With PET-MAD, on structures that it relaxed and DFT didn't, we obtain for a (001) slab of orthorhombic Rh₆InAl₄Sn intermetallic (Pmmm) (remark: on (001), next to Rh) a co-adsorption energy of neighbouring H₂ fragments from a machine-learning interatomic potential at its own optimised geometries of 0.06 eV.